Q: What does PBEsol give for a neutral La vacancy (site 3 of 4) in La2BiO5 (space group C2) (32-atom cell)?
A: The theoretical largest gap near EF is 1.325 eV and the theoretical energy of the lowest unoccupied state relative to the highest occupied state is 0.451 eV.

Task: estimate the AK13 result for RbAuZnS₂ (space group No. 67).
Answer: theoretical largest gap near EF 3.011 eV and theoretical energy of the lowest unoccupied state relative to the highest occupied state 3.011 eV